Simulation summary

formula & symmetry & system & functional & remark & result \\
\hline
Pd6Se & R-3m & -2% uniaxial strain along [1-100] & DFT (PBEsol) & doubtful: the average over energy may be far from the value at the Fermi level itself, and can even change the other way & N(E) within ~0.2 eV of E_F 0.813 states/eV per atom \\
K2TaAlO6 & Fm-3m, no. 225 & -3% uniaxial strain along [001] & r²SCAN+SOC & - & N(E) within ~0.2 eV of E_F 0.587 states/eV per atom; E(ε) − E(0) 9.742 meV/atom; σ (uniaxial, tension positive) -9.221 GPa \\
Ti4TaAl5 & P4/mmm, no. 123 & -1.6% biaxial strain in the (001) plane & r²SCAN+rVV10 & - & N(E) within ~0.2 eV of E_F 0.691 states/eV per atom \\
Fe3CoPt2 & P2/m, no. 10 & -3.6% biaxial strain in the (010) plane, other dimensions held & TM & - & N(E) within ~0.2 eV of E_F 0.506 states/eV per atom; spin polarization near E_F -34.78 %; largest atomic spin magnetic moment 2.777 μB \\
Re3Si & Fm-3m, no. 225 & on the lattice of Ti3Si & HSEsol & - & N(E) within ~0.2 eV of E_F 0.609 states/eV per atom \\
L12 Pt3Sn & - & - & vdW-DF-cx & - & N(E) within ~0.2 eV of E_F 0.302 states/eV per atom; average Fermi velocity 3.063 10⁵ m/s \\
AuNiIn2 & P3m1, no. 156 & - & DFT (PBEsol) & - & N(E) within ~0.2 eV of E_F 0.487 states/eV per atom \\
Y2CoPt & P4/mmm & - & r²SCAN+SOC & - & N(E) within ~0.2 eV of E_F 0.436 states/eV per atom; largest atomic spin magnetic moment 1.518 μB; maximum absolute local orbital moment 0.056 μB \\